Calculated properties

| Crystal | Space group | Method | Remark | Result |
|---|---|---|---|---|
| rhombohedral CuTmO₂ | R3̄m | r2SCAN+U | 4f moments left out | magnetic moment per formula unit 0.00 μB |
| cubic Co₃W | Pm3̄m | r2SCAN+rVV10 | - | net magnetisation 1.02 μB per formula unit |
| cubic CrTlF₃ | - | PBE | - | net magnetisation 4.0 μB per formula unit |
| cubic ZrY₃O | Pm3̄m | r2SCAN+rVV10 | - | magnetic moment 0.00 μB per formula unit |
| orthorhombic NiCo₂ | Immm | r2SCAN | - | total spin moment per formula unit 4.34 μB |
| tetragonal Ru₆GeSi | P4/mmm | r2SCAN+rVV10 | another spin order may be lower | magnetic moment 5.48 μB per formula unit |
| Sr5VSb4 | P-1 | r2SCAN | - | total magnetic moment 0.2 μB/formula unit |
| tetragonal AuCoLa₂C | P4/mmm | r2SCAN | - | total spin moment 0.00 μB/formula unit |
| Os2Ag3Al3 | P4/mmm | r2SCAN | - | magnetic moment per formula unit 0.00 μB |
| tetragonal Ga₂ZnIr₂Co₂Ni | P4mm | rVV10 | another spin order may be lower | total spin moment 2.48 μB/formula unit |
| monoclinic CdSe₂O₅ | C2/c | r2SCAN+rVV10 | - | total spin moment per formula unit 0.00 μB |
| stannite SnZnAg₂S₄ | - | r2SCAN | - | net magnetisation 0.00 μB per formula unit |
| orthorhombic NiHo₃Si₂ | Pnma | r2SCAN | 4f moments left out; the magnetic order is undecided | net moment 0.79 μB/formula unit |
| cubic RuHfTe | F4̄3m | r2SCAN | - | total magnetic moment 0.00 μB per formula unit |
| orthorhombic GaMn₅ | Cmmm | PBEsol+SOC | other calculations of this phase find no net moment | magnetic moment 3.39 μB per formula unit |
| Ru2Co3Ni | P3m1 | HSEsol | doubtful: the cells may be in different spin or electronic states, so their differences needn't come from the stated change; another spin order may be lower | magnetic moment 6.76 μB/formula unit |
| tetragonal Mn₂NbZr | P4/mmm | r2SCAN | - | net magnetisation 0.00 μB per formula unit |
| AuAlO2 | R-3m | r2SCAN | - | total spin moment 0.00 μB per formula unit |
| MnCoNi6 | P4/mmm | WC | - | net moment per formula unit 8.72 μB |
| monoclinic BiAcRa₂O₆ | C2/m | r2SCANh | - | net moment 0.00 μB/formula unit |
| tetragonal CuTiSi | P4/nmm | r2SCAN | - | magnetic moment 0.00 μB/formula unit |
| hexagonal MnZrP | P6̄2m | r2SCAN | - | total spin moment 0.00 μB/formula unit |
| tetragonal AlPd₂Mn | I4/mmm | v2-sregTM | other calculations of this phase find no net moment | total magnetic moment per formula unit 4.12 μB |
| tetragonal AlPu₃ | P4mm | PBEsol | - | magnetic moment 0.00 μB/formula unit |
| LiAlP2S6 | P312 | r2SCAN | - | total spin moment 0.00 μB per formula unit |
| tetragonal ZnFe₂MnN | P4/mmm | r2SCAN+rVV10 | another spin order may be lower | total magnetic moment 8.10 μB per formula unit |
| rhombohedral Y₂PI₂ | R3̄m | r2SCAN+rVV10 | - | M_tot per f.u. 0.00 μ_B |
| TaMoCo5Pt | P4/mmm | LDA | another spin order may be lower | total magnetic moment 0.67 μB per formula unit |
| tetragonal Ir₁₁Ni₄Ti₂Hf₃ | P4/mmm | r2SCAN | - | net magnetic moment 0.00 μB per formula unit |
| cubic ZnMg₃Se₄ | P4̄3m | HSE06 | - | total magnetic moment 0.00 μB/formula unit |
| YCr2Si2 | I4/mmm | r2SCAN | - | net moment per formula unit 0.00 μB |
| monoclinic MnNi₃₁O₃₂ | P2/m | r2SCAN+U | - | magnetic moment per formula unit 3.00 μB |